{"compound": "PtSe2(0001)/NiAs(10-10) interface", "method": "r2SCAN+rVV10", "interface separation energy [J m-2]": 0.41, "shortest nearest-neighbour distance across the interface [Å]": 2.76, "contact potential difference Φ(PtSe2) − Φ(NiAs) [eV]": -0.15}
{"compound": "Fe3Pt2PdNi6", "space_group": "Pmm2, no. 25", "system": "at 7.5 GPa", "method": "GGA-PBEsol", "density of states N(E) averaged over approximately E_F ± 0.4 eV [states/eV per atom]": 0.935, "near-E_F spin polarization [%]": -56.13, "maximum local spin moment [μB]": 3.028}
{"compound": "ZrTeO5", "space_group": "C2/c, no. 15", "method": "r2SCAN meta-GGA", "energy above the convex hull [meV atom⁻¹]": 0.0, "cohesive energy [eV per atom]": 5.33, "mass density [g cm⁻³]": 5.61, "E_form (SOC) [eV per atom]": -2.157}
{"compound": "BaMnF6", "space_group": "Fm-3m", "method": "r2SCAN+U shifted to the HSE06 gap", "refractive index n (λ → ∞)": 1.45, "high-frequency dielectric constant ε_∞": 2.09, "refractive index at a wavelength of 589 nm": 1.46, "constringence": 40, "photon energy at which the direct absorption coefficient reaches 1 μm⁻¹ [eV]": 6.19, "computed excess of the optical onset over the energy gap [eV]": 0.38}
{"compound": "Na2UO4", "space_group": "P2/m", "method": "r2SCAN+rVV10", "modulus of elasticity in shear [GPa]": 25, "Young's modulus E [GPa]": 61}
{"compound": "hexagonal Co(10-10)/Co2MnGe(100) interface", "method": "r2SCAN+rVV10", "interface separation energy [J m-2]": 4.47, "shortest nearest-neighbour distance across the interface [Å]": 2.15, "contact potential difference Φ(Co) − Φ(Co2MnGe) [eV]": 0.54}
{"compound": "MgTiNi2Bi2", "space_group": "I-42d, no. 122", "method": "r2SCAN meta-GGA", "root-mean-square displacement of magnesium along the c axis at 298 K [Å]": 0.092, "298 K rms displacement ⟨u_⊥c²⟩^(1/2) of magnesium atoms [Å]": 0.095, "root-mean-square displacement of titanium along the c axis at 298 K [Å]": 0.077, "298 K rms displacement ⟨u_⊥c²⟩^(1/2) of titanium atoms [Å]": 0.075, "root-mean-square displacement of nickel along the c axis at 298 K [Å]": 0.079, "298 K rms displacement ⟨u_⊥c²⟩^(1/2) of nickel atoms [Å]": 0.078}
{"compound": "Na2UPuBr8", "space_group": "P2/m", "method": "r2SCAN+U", "energy above the convex hull [meV atom⁻¹]": 39, "mass density [g cm⁻³]": 4.65}
{"compound": "HfTi2Ni4Sb4", "space_group": "I-42m", "system": "(101) surface, ending in half a plane of Sb over Ni, from the bulk band edges", "method": "r2SCAN meta-GGA", "surface ionization potential [eV]": 4.8}
{"compound": "K3YF6", "space_group": "P2_1/c, no. 14", "method": "rev-vdW-DF2", "remark": "without LO-TO splitting", "highest phonon wavenumber at q = 0 (without LO–TO splitting) [1/cm]": 452}
{"compound": "RbCuRhCl6", "space_group": "C2, no. 5", "method": "r2SCAN+U+rVV10", "magnetization M [μ_B/atom]": 0.1}
{"compound": "AlW/a-HfO2 interface", "method": "r2SCAN with HSE06 band edges", "remark": "a learned potential made the glass; doubtful", "E_F − E_v at the interface [eV]": 4.212}